## NiScGe2 (space group Immm)
r²SCAN results
single-crystal elastic constant C11: 189 GPa
single-crystal elastic constant C12: 52.9 GPa
single-crystal elastic constant C13: 100 GPa
single-crystal elastic constant C22: 261 GPa
single-crystal elastic constant C23: 70.4 GPa
single-crystal elastic constant C33: 180 GPa

## Al5Ag7Sr (space group Imm2)
r²SCAN results
single-crystal elastic constant C11: 149 GPa
single-crystal elastic constant C12: 57.6 GPa
single-crystal elastic constant C13: 50.8 GPa
single-crystal elastic constant C22: 153 GPa
single-crystal elastic constant C23: 51.7 GPa
single-crystal elastic constant C33: 166 GPa